1. tetragonal CaPd2Al9 (I4_1/amd, no. 141): DFT-r2SCAN energy width ΔE of the hyperbolic window 0.00 eV, ⟨ε2^inter⟩ (800–2500 nm) 72
2. trigonal InGa5P5Sb (P3m1, no. 156), +1.2% biaxial strain in the (0001) plane: SevenNet-0 (machine-learned potential) min. optical phonon freq. at Γ (imag. as negative) 30.71 cm^-1
3. Na4CP2O7·2H2O (P-4): r²SCAN+rVV10 hydrostatic pressure coefficient of the energy gap -4.9 meV/GPa, calculated ∂Eg/∂(ln V) 0.21 eV, calculated volume deformation potential of the minimum direct band gap 0.25 eV, K 41.6 GPa
4. orthorhombic TiWRe (Cmcm, no. 63): DFT-r2SCAN Ti 3d contribution to N(EF) in states per eV per Ti atom 0.31, W 5d contribution to N(EF) in states per eV per W atom 0.29, Re 5d contribution to N(EF) in states per eV per Re atom 0.26
5. rhombohedral Zr2Ir3Ga2 (R-3m, no. 166): r²SCAN+rVV10+SOC density of electronic states g(E) within roughly 0.2 eV on either side of the Fermi level 0.261 states/eV per atom
6. monoclinic LaMnO4 (P2_1/c, no. 14): r²SCAN+U E above hull 61 meV atom⁻¹, mass density 5.21 g cm⁻³
7. Chevrel-phase NdMo6S8: DFT-r2SCAN shear modulus 48.4 GPa, elastic modulus (E) 124 GPa, Poisson's ratio σ 0.28, mass density 5.82 g cm⁻³, K 87.9 GPa, universal anisotropy index A^U 0.77
8. rhombohedral Ca3PdZn8 (R-3m, no. 166): DFT-r2SCAN Ca 3d contribution to N(EF) in states per eV per Ca atom 0.60, Pd 4d contribution to N(EF) in states per eV per Pd atom 0.16, Zn 3d contribution to N(EF) in states per eV per Zn atom 0.008
9. KBiSTe (R3m): PET-OMAD-S (machine-learned potential) elastic stiffness constant C44 19.54 GPa, Hill-averaged Poisson ratio 0.253, vL (polycrystal) 3.158 km/s, polycrystalline shear wave velocity 1.815 km/s, θD from elastic constants 190.8 K
10. tetragonal AgGaI4 (I-4, no. 82): DFT-r2SCAN shear modulus 5 GPa, elastic modulus (E) 12 GPa
11. CsKO (R3m): MACE-MPA-0 (machine-learned potential) (remark: doubtful: it relaxed to a cell whose proportions differ from the given one's by over 8%) V/N 36.9 Å³ per atom
12. tetragonal Sr2Au3Sn4Bi (P-4m2, no. 115): DFT-r2SCAN unscreened Drude plasma energy 3.44 eV, smallest eigenvalue of the unscreened plasma frequency tensor 1.81 eV, lowest plasmon energy ħω_pl 11.65 eV, plasmonic figure of merit −ε′/ε″ at 633 nm 0.08, solar energy absorption of an opaque layer 39 %, fraction of daylight transmitted by a 10-nm-thick film 22 %
13. orthorhombic MnPd11 (Immm, no. 71): DFT-r2SCAN (remark: metallic, and in good metals electrons carry most of the heat) K/G 2.90, longitudinal acoustic velocity 4.76 km/s, shear wave velocity 2.31 km/s, Debye sound velocity vD 2.60 km/s, θD 314 K, minimum lattice thermal conductivity 0.86 W/m-K
14. tetragonal Ni2CuGa (P4/mmm, no. 123): DFT-r2SCAN calculated band gap 0.00 eV
15. monoclinic BaPt4As6 (C2/c, no. 15), mobile holes (h⁺): r²SCAN with spin–orbit coupling (remark: The undoped crystal's own electrons and holes change the coefficient by 10 μV/K or more up to 10¹⁸ per cm³ at 600 K and up to 10¹⁹ at 900 K, and the second set's often at heavier doping and lower temperature too. Those values, of which some even have their sign reversed, hang on the gap, and on giving electrons and holes the same relaxation time. r2SCAN usually makes a gap too narrow. HSE06 gives these bands a gap of 0.64 eV) S at carrier concentration 1e+18 cm⁻³ and T = 600 K 259 μV K⁻¹, S at carrier concentration 1e+19 cm⁻³ and T = 600 K 400 μV K⁻¹, S at carrier concentration 1e+20 cm⁻³ and T = 600 K 225 μV K⁻¹, S at carrier concentration 1e+21 cm⁻³ and T = 600 K 75 μV K⁻¹
16. rhombohedral As3Se2SCl3 (R3, no. 146): HSE06+D3(BJ) hole effective mass (harmonic mean over directions) 0.867 m0, Voigt–Reuss–Hill shear modulus 16.87 GPa, Young's modulus E in the Hill approximation 43.46 GPa, ω_max(Γ) of the simulation cell 327.1 cm^-1, formation energy referenced to the P3m1 phases of AsSeCl and AsSCl 0.464 meV atom⁻¹, Hill-averaged Poisson ratio 0.288
17. monoclinic Cs2TlCeSe4 (P2/m, no. 10): r²SCAN+rVV10 NN Tl–Se separation 2.91 angstrom, NN Ce–Se separation 2.93 angstrom, NN Cs–Se separation 3.55 angstrom
18. orthorhombic TiMnPt2 (Pmmm, no. 47): DFT-r2SCAN Ti-site μ_spin magnitude (incl. SOC) 0.33 μB, Mn-site μ_spin magnitude (incl. SOC) 3.93 μB
19. Ti3W5Ru2 (P4/mmm): DFT-r2SCAN formation energy -0.36 eV/atom
20. tetragonal La2MnIr4Ga3 (P-4m2, no. 115): DFT-r2SCAN (remark: metallic, and in good metals electrons carry most of the heat) K/G 3.31, longitudinal acoustic velocity 4.13 km/s, shear wave velocity 1.92 km/s, Debye sound velocity vD 2.16 km/s, θD 241 K, minimum lattice thermal conductivity 0.62 W/m-K
21. trigonal Ce2PBr2 (P-3m1, no. 164): DFT-HSE06 calculated band gap 0.00 eV
22. hexagonal Ta4SnC2S (P-6m2, no. 187): MS2 density of electronic states g(E) within roughly 0.2 eV on either side of the Fermi level 0.372 states/eV per atom
23. BaMoO3(100)/Li3NbO4(100) junction: r²SCAN+rVV10 shortest nearest-neighbor distance across the interface 2.04 angstrom, interface dipole Δ -0.08 eV
24. BaYCuFeO5 (P4mm): PBEsol+U longitudinal e_max 2.09 C/m², highest longitudinal piezoelectric charge constant d 18.0 pC/N, max. shear d coefficient 14.4 pC/N, magnitude of the hydrostatic piezoelectric coefficient dh 13.6 pC/N, highest longitudinal piezoelectric coefficient g 79.3 mV m/N, highest electromechanical coupling constant K² (thickness mode) 14.6 %